First-principles data

Within r²SCAN+rVV10, RbAs (rubidium arsenide) (space group P2$_1$2$_1$2$_1$) is found to have an average Bader volume per Rb atom of 30.1 Å3 and an average Bader volume per As atom of 37.5 Å3.
Ca$_2$Ni$_3$PtP$_4$ (calcium nickel platinum phosphide) (space group P$\bar{4}$m2) was studied in r²SCAN, where its average Bader volume per Ca atom equals 12.1 Å3, its average Bader volume per Ni atom equals 12.3 Å3, its average Bader volume per Pt atom equals 19.8 Å3 and its average Bader volume per P atom equals 17.2 Å3.
Co$_4$Ni$_4$Ir intermetallic (space group I4/mmm) was studied in r²SCAN, where its average Bader volume per Co atom equals 10.4 Å3, its average Bader volume per Ni atom equals 10.5 Å3 and its average Bader volume per Ir atom equals 16.3 Å3.
Within r²SCAN+rVV10, Gd$_6$CoTe$_2$ (gadolinium cobalt telluride) (space group P$\bar{6}$2m) is found to have an average Bader volume per Gd atom of 23.4 Å3, an average Bader volume per Co atom of 28.0 Å3 and an average Bader volume per Te atom of 37.1 Å3.
Within r²SCAN+rVV10, RbBrCl6 (space group C2/m) is found to have an average Bader volume per Rb atom of 26.8 Å3, an average Bader volume per Br atom of 27.2 Å3 and an average Bader volume per Cl atom of 30.6 Å3.
Within r²SCAN+rVV10, Br$_5$ClCs$_2$Sn (space group I4mm) is found to have an average Bader volume per Cs atom of 37.1 Å3, an average Bader volume per Sn atom of 14.1 Å3, an average Bader volume per Br atom of 37.0 Å3 and an average Bader volume per Cl atom of 33.0 Å3.
Within r²SCAN, Mg$_3$O$_{14}$P$_2$Pb$_3$Te (space group P321) is found to have an average Bader volume per Pb atom of 23.1 Å3, an average Bader volume per Mg atom of 5.0 Å3, an average Bader volume per P atom of 2.9 Å3, an average Bader volume per Te atom of 8.3 Å3 and an average Bader volume per O atom of 15.9 Å3.
MnCoP$_2$ (manganese cobalt phosphide) (space group P2$_1$/m) was studied in r²SCAN, where its average Bader volume per Mn atom equals 9.2 Å3, its average Bader volume per Co atom equals 9.7 Å3 and its average Bader volume per P atom equals 13.9 Å3.
CaHKO$_4$Si (space group P2$_1$) was studied in r²SCAN, where its average Bader volume per K atom equals 17.3 Å3, its average Bader volume per Ca atom equals 12.7 Å3, its average Bader volume per H atom equals 1.3 Å3, its average Bader volume per Si atom equals 2.9 Å3 and its average Bader volume per O atom equals 16.8 Å3.
Within r²SCAN+U+rVV10, MnC₆O₆N₂H₆S₂F₆ (space group #2) is found to have an average Bader volume per Mn atom of 10.0 Å3, an average Bader volume per C atom of 7.4 Å3, an average Bader volume per O atom of 16.8 Å3, an average Bader volume per N atom of 19.7 Å3, an average Bader volume per H atom of 6.0 Å3 and an average Bader volume per S atom of 4.9 Å3.
Within r²SCAN, MgAg$_6$Al$_2$ intermetallic (space group C2/c) is found to have an average Bader volume per Mg atom of 6.1 Å3, an average Bader volume per Ag atom of 20.6 Å3 and an average Bader volume per Al atom of 11.2 Å3.
Within r²SCAN+rVV10, ZrS$_2$ (zirconium sulfide) (space group P6$_3$/mmc) is found to have an average Bader volume per Zr atom of 12.3 Å3 and an average Bader volume per S atom of 30.9 Å3.
Sc$_6$Ni$_2$As (scandium nickel arsenide) (space group Immm) was studied in r²SCAN, where its average Bader volume per Sc atom equals 15.2 Å3, its average Bader volume per Ni atom equals 25.6 Å3 and its average Bader volume per As atom equals 34.2 Å3.
KHI (space group R3m) was studied in r²SCAN+rVV10, where its average Bader volume per K atom equals 22.1 Å3, its average Bader volume per H atom equals 7.8 Å3 and its average Bader volume per I atom equals 58.9 Å3.
Ti2CuAu (space group P4mm) was studied in r²SCAN, where its average Bader volume per Ti atom equals 12.5 Å3, its average Bader volume per Cu atom equals 14.8 Å3 and its average Bader volume per Au atom equals 21.5 Å3.
Within r²SCAN+rVV10, full-Heusler Na$_2$SbTl is found to have an average Bader volume per Na atom of 9.6 Å3, an average Bader volume per Tl atom of 35.5 Å3 and an average Bader volume per Sb atom of 50.3 Å3.